DFT results

Task: estimate the r2SCAN+rVV10 with HSE06 band edges result for Ti on Nb's site in Rb2AgNbS4 in Fddd (in the growth that favours it most).
Answer: defect formation energy of the -1 charge state for E_F at the valence band edge 1.81 eV

Task: estimate the r2SCAN+rVV10 with HSE06 band edges result for a niobium dopant on a tungsten site (NbW) in ordered WSe0.5S1.5 in Pm, monoclinic (Wyckoff 1a (0, 0, 0), at the chemical potential limit that most favors the defect).
Answer: defect formation energy of the 0 charge state for E_F at the valence band edge 0.32 eV and defect formation energy of the -1 charge state for E_F at the valence band edge 0.41 eV

Task: estimate the r2SCAN+rVV10 with HSE06 band edges result for a manganese dopant on a zinc site (MnZn) in Sr2ZnSbP in P2_1/m, monoclinic (in the growth limit that most favours this defect).
Answer: defect formation energy of the +2 charge state for E_F at the valence band edge 1.61 eV and defect formation energy of the -1 charge state for E_F at the valence band edge 1.58 eV

Task: estimate the r2SCAN+rVV10 with HSE06 band edges result for a hydrogen interstitial (H(i)) in ordered Sb2Se0.75S2.25 in P-1, triclinic (in the growth limit that most favours this defect).
Answer: defect formation energy of the +1 charge state for E_F at the valence band edge 0.00 eV and defect formation energy of the -1 charge state for E_F at the valence band edge 2.20 eV

Q: What does r2SCAN with HSE06 band edges give for C on As's site in CdAl4As4Se in R3m (site 3a at 0 0 0.85, in the growth that favours it most)?
A: The defect formation energy of the 0 charge state for E_F at the valence band edge is 2.22 eV and the defect formation energy of the -1 charge state for E_F at the valence band edge is 2.31 eV.

Q: What does r2SCAN+rVV10 with HSE06 band edges give for a selenium dopant on a phosphorus site (SeP) in ordered InAs0.25P0.75 in Amm2, orthorhombic (4d site at (0, 0.25, 0.62), at the chemical potential limit giving the lowest defect formation energy)?
A: The defect formation energy of the +1 charge state for E_F at the valence band edge is -0.68 eV and the defect formation energy of the 0 charge state for E_F at the valence band edge is 0.42 eV.

Task: estimate the r2SCAN with HSE06 band edges result for a lithium dopant on a calcium site (LiCa) in Sr2CaO3 in P-3m1, trigonal (in the growth limit that most favours this defect).
Answer: defect formation energy of the +2 charge state for E_F at the valence band edge 1.29 eV, defect formation energy of the 0 charge state for E_F at the valence band edge 1.65 eV and defect formation energy of the -1 charge state for E_F at the valence band edge 2.70 eV

Q: What does r2SCAN with HSE06 band edges give for an oxygen-site vacancy (VO) in K2CdO2 in Pbcn, orthorhombic (in the growth limit that most favours this defect) (remark: further charges may be stable)?
A: The defect formation energy of the +2 charge state for E_F at the valence band edge is -2.00 eV, the defect formation energy of the +1 charge state for E_F at the valence band edge is -0.96 eV and the defect formation energy of the 0 charge state for E_F at the valence band edge is 0.72 eV.